{"compound": "Mg2Sc2Te5", "space_group": "Cm", "method": "r²SCAN+rVV10", "cell volume V (72 atoms) [Å³]": 2103}
{"compound": "SrSnO2", "space_group": "P4mm", "method": "rVV10", "cell volume V (Z = 1) [Å³]": 71.01, "volume per atom [Å³]": 17.75}
{"compound": "GdTi3Bi4", "space_group": "Fmmm", "method": "r²SCAN", "cell volume V (Z = 8) [Å³]": 1523}
{"compound": "SnPbSTe", "space_group": "R3m", "method": "rev-vdW-DF2", "cell volume V (hexagonal axes) [Å³]": 350.9, "number of formula units Z": 3}
{"compound": "NbTa2Ge2Si4", "space_group": "Fmm2", "method": "GGA-PBEsol", "cell volume V [Å³]": 537.3, "number of formula units Z": 4, "volume per atom [Å³]": 14.92}
{"compound": "Hf4PdPt3Ge4", "space_group": "P-43m", "method": "GGA-PBEsol", "cell volume V [Å³]": 226.9, "number of formula units Z": 1}
{"compound": "MgB2C2", "space_group": "Pnnm", "method": "DFT-LDA", "cell volume V [Å³]": 90.42, "number of formula units Z": 2}
{"compound": "LaY3Cu4S4Te4", "space_group": "P1", "method": "r²SCAN", "cell volume V (Z = 1) [Å³]": 355.9}
{"compound": "YAuS3", "space_group": "C2/c", "method": "PET-MAD-S 1.6+D3(BJ) (machine-learned potential)", "cell volume V (Z = 4) [Å³]": 452.8, "volume per atom [Å³]": 22.64}
{"compound": "Ti2CN", "space_group": "R-3m", "method": "r²SCAN+rVV10", "cell volume V (hexagonal axes) [Å³]": 116.9, "number of atoms in the cell": 12, "volume per atom [Å³]": 9.740}
{"compound": "Mn2AlCr3Se8", "space_group": "R-3m", "method": "r²SCAN", "cell volume V (hexagonal axes) [Å³]": 910.6, "number of formula units Z": 3, "volume per atom [Å³]": 21.68}
{"compound": "AgGaSSe", "space_group": "I212121", "method": "SevenNet-0 (machine-learned potential)", "cell volume V [Å³]": 382.4, "number of atoms in the cell": 16}
{"compound": "SrAgO2", "space_group": "P4/mmm", "method": "OFR2", "cell volume V [Å³]": 58.47, "number of atoms in the cell": 4}
{"compound": "KLaYMnO5", "space_group": "Imm2", "method": "r²SCAN+rVV10", "cell volume V [Å³]": 256.9, "number of formula units Z": 2, "volume per atom [Å³]": 14.27}
{"compound": "CrB-type VB", "space_group": "Cmcm", "method": "r²SCAN", "cell volume V (8 atoms) [Å³]": 71.92, "volume per atom [Å³]": 8.990}
{"compound": "Bi3SbS2Te4", "space_group": "Cm", "method": "r²SCAN+rVV10", "cell volume V (20 atoms) [Å³]": 628.8}